Compound & Space group & Theory & Result \\
\hline
V3S2 & I4/mmm, tetragonal & rVV10 & unit cell volume 152.2 Å³; number of atoms in the cell 10; volume per atom 15.22 Å³ \\
MoHfSi & P3m1, trigonal & r2SCAN & unit cell volume (Z = 1) 53.24 Å³; volume per atom 17.75 Å³ \\
Al2AsSb & P3m1 & PBE & unit cell volume (4 atoms) 107.0 Å³ \\
Bi2Pd8S & Immm, orthorhombic & r2SCAN & unit cell volume (Z = 2) 376.0 Å³ \\